Calculated properties

monoclinic Cr4Sb2O9 (C2/c) was studied in r2SCAN+U, where its cell volume V equals 707.4 Å³ and its number of atoms in the cell equals 60.
V3CoB2 (Amm2) was studied in DFT-r2SCAN, where its cell volume V equals 361.4 Å³ and its number of atoms in the cell equals 36.
cubic CoCsBr3 (Pm-3m) was studied in DFT-PBEsol (remark: not the ground state), where its cell volume V equals 134.4 Å³, its number of formula units Z equals 1 and its volume per atom equals 26.87 Å³.
tetragonal ErGdO2Br2 (P4mm) was studied in r2SCAN+rVV10, where its cell volume V equals 120.1 Å³, its number of formula units Z equals 1 and its volume per atom equals 20.01 Å³.